Calculated properties

Cs2NbI4Br2 (space group I4/mmm)
functional: HSE06 hybrid DFT
largest magnitude of the magnetisation integrated over one Nb-centred atomic sphere: 0.68 Bohr magnetons

Ru4CuGa5 (space group P4/mmm)
functional: r2SCAN meta-GGA
⟨V_Bader⟩(Ru): 16.3 Å^3
⟨V_Bader⟩(Cu): 12.5 Å^3
⟨V_Bader⟩(Ga): 11.3 Å^3

Nb2PtAu2 (space group Immm)
functional: r2SCAN meta-GGA
unscreened Drude plasma energy: 4.30 eV
lowest of the three principal unscreened plasma energies: 2.80 eV
lowest plasmon excitation energy: 12.21 eV
total solar absorptance of an opaque surface: 40 %
daylight transmittance of a 10 nm film: 19 %
hyperbolic spectral bandwidth Δ(ħω): 0.00 eV

MnNiS4 (space group C2/m)
functional: HSE06 hybrid DFT
maximum site-projected spin moment: 3.280 Bohr magnetons

CaY2ZrO6 (space group R3), substitutional Cd impurity at the Y site (site 2 of 2), 1 out of 8
functional: DFT-LDA
calculated maximum gap around the Fermi energy: 4.273 eV
calculated gap between the highest occupied and lowest unoccupied levels: 0.000 eV

K2Ge3As3 (space group Pnnm)
functional: r2SCAN + SOC
electronic band gap at the r2SCAN+SOC level: 1.44 eV

Ca5Sb3O (space group I4/mcm)
functional: r2SCAN+rVV10
Re(ε) at 633 nm: 8.2
imaginary part of the dielectric function at 633 nm: 5.0

MnFe7Pt3Ni3 (space group P4mm), substitutional Zn impurity at the Fe site (site 6 of 7), dopant: Zn, 14.3%
functional: DFT (PBEsol)
lattice constant a: 2.652 angstrom
lattice constant c: 24.45 angstrom
average distance from the impurity site to the 12 nearest atoms: 2.673 angstrom
volume change per atom: 0.942 %

interface between Sc5Si3 and Si(110), with segregated Mg
functional: r2SCAN meta-GGA
interfacial energy: 0.54 J m⁻²

ZrSnO4 (space group P2/c), (111) surface
functional: DFT (PBEsol)
surface ionization potential (IP): 6.99 eV

TlCrS2 (space group R-3m)
functional: HSE06 hybrid DFT
calculated Eg: 0.23 eV

CdZn7S6Se2 (space group P3m1)
functional: Stillinger-Weber (force field)
lowest zone-centre optic mode frequency (negative when imaginary): 31.39 cm^-1

HfRu(110) on B4C(010)
functional: r2SCAN+rVV10
shortest nearest-neighbor distance across the interface: 2.12 angstrom
interface dipole potential: -0.206 eV

C11H11Br2N2Sb (space group P21/m)
functional: r2SCAN+rVV10
pressure coefficient of the band gap dE_g/dP: -33.2 meV/GPa
calculated band-gap deformation potential dE_g/d ln V: 0.35 eV
calculated change in the smallest direct energy gap per unit volumetric strain: -0.14 eV
inverse volume compressibility: 10.7 GPa

Cs2YbIBrCl2 (space group I4mm)
functional: r2SCAN+rVV10 shifted to the HSE06 gap
long-wavelength limit of the optical refractive index n∞: 1.70
high-frequency dielectric constant: 2.89
n at 589 nm: 1.73
Δn (long-wavelength limit): 0.006
birefringence at 589 nm: 0.003
constringence: 25

Pt2AuZn6 (space group Immm)
functional: r2SCAN meta-GGA
resistivity–mean free path product along the worst axis: 15.1 ×10⁻¹⁶ Ω m²